Simulation summary

At the fully quasi-harmonic phonons in HSE06+D3 (with r2SCAN's k-mesh correction) level, Sr2CuSi [R3m] shows a mean linear thermal expansion at 300 K in the full quasi-harmonic approximation by HSE06 of 12.4 10⁻⁶/K.